DFT results

Mg₈Cu₂AlZn (P422) by PET-OMat-S (machine-learned potential) → conventional cell volume 230.7 Å³, number of formula units Z 1
KBiO₂ (R-3m) by MACE-MPA-0 (machine-learned potential) → conventional cell volume (hexagonal axes, Z = 3) 218.6 Å³
PdCuZn₂ (Pmmn) by optB86b-vdW → conventional cell volume (8 atoms) 107.9 Å³, volume per atom 13.48 Å³
FeCoPI (Pmm2) by rev-vdW-DF2 → conventional cell volume 73.97 Å³, number of atoms in the cell 4
Ni₃P (P6₃22) by DFT-LDA → conventional cell volume (8 atoms) 92.89 Å³, volume per atom 11.61 Å³
AgScS₂ (R3m) by r2SCAN meta-GGA → conventional cell volume (hexagonal axes, 12 atoms) 250.3 Å³
Ta₂VFe₃Sb₃ (Imm2) by r2SCAN+rVV10 → conventional cell volume 300.1 Å³, number of formula units Z 2
WB₂ (R-3m) by DFT-LDA → conventional cell volume (hexagonal axes) 83.32 Å³, number of formula units Z 3
MgSn₂ZnO₄ (Cmmm) by DFT (PBEsol) → conventional cell volume 216.0 Å³, number of atoms in the cell 16
Sr2PbHf2O7 (I4/mmm) by r2SCAN meta-GGA → conventional cell volume 354.7 Å³, number of formula units Z 2
Ru₄GeSi (P4/mmm) by rev-vdW-DF2 → conventional cell volume 90.99 Å³, number of formula units Z 1
Hf₃ZrMn₄Rh₄Ge₄ (P-43m) by r2SCAN meta-GGA → conventional cell volume 231.5 Å³, number of atoms in the cell 16, volume per atom 14.47 Å³
Li₄Fe₃CrO₈ (P-4m2) by r2SCAN+U → conventional cell volume (Z = 1) 141.6 Å³, volume per atom 8.850 Å³
Ge₃Se₂I₂ (R-3m) by r2SCAN+rVV10 → conventional cell volume (hexagonal axes, Z = 3) 572.0 Å³
Pb2ZnF6 (Immm) by rev-vdW-DF2 → conventional cell volume 273.3 Å³, number of atoms in the cell 18, volume per atom 15.18 Å³
V₃NiP₂ (Pm) by r2SCAN meta-GGA → conventional cell volume (Z = 3) 216.5 Å³
Ga₄Al₂As₅Sb (P3m1) by r2SCAN meta-GGA → conventional cell volume (12 atoms) 286.2 Å³
S3O4Cl4 (P1) by r2SCAN+D3 → conventional cell volume 266.1 Å³, number of atoms in the cell 11
CsRbMgBr₄ (P2₁/m) by r2SCAN+rVV10 → conventional cell volume 511.0 Å³, number of formula units Z 2
Al3SiCN3 (Pmn21) by r2SCAN+D4 → conventional cell volume 165.1 Å³, number of atoms in the cell 16
ZrAl₂Si (I4/mmm) by r2SCAN meta-GGA → conventional cell volume (Z = 2) 133.2 Å³, volume per atom 16.65 Å³
gamma-CuBr (F-43m) by HSE06+D3 → conventional cell volume 177.8 Å³, number of formula units Z 4
double perovskite Sr₂CrNbO₆ by MACE-MPA-0 (machine-learned potential) (remark: not the ground state) → conventional cell volume (Z = 4) 516.4 Å³
Ca₄Sc₆O₁₃ (I-43m) by TM → conventional cell volume (Z = 2) 833.6 Å³
VIr₃ (Pm-3m) by DFT (PBEsol) → conventional cell volume 54.71 Å³, number of formula units Z 1
3R-MoSe₂ (R3m) by r2SCAN+D3(BJ) → conventional cell volume (hexagonal axes, 9 atoms) 184.1 Å³
SrPbBi₂ (P4/mmm) by r2SCAN+rVV10 → conventional cell volume (4 atoms) 126.3 Å³, volume per atom 31.58 Å³
TaWSi3C5 (P3m1) by PET-OMat-S (machine-learned potential) → conventional cell volume 117.3 Å³, number of formula units Z 1, volume per atom 11.73 Å³
Mg2NiGa3 (Cmcm) by DFT (PBEsol) → conventional cell volume (24 atoms) 379.4 Å³, volume per atom 15.81 Å³
Cu by SCAN → conventional cell volume 45.62 Å³, number of atoms in the cell 4, volume per atom 11.40 Å³
KCN₅O₂ (Cc) by r2SCAN meta-GGA → conventional cell volume 497.3 Å³, number of formula units Z 4, volume per atom 13.81 Å³
LiPu4F10 (P-1) by r2SCAN meta-GGA → conventional cell volume (Z = 1) 228.9 Å³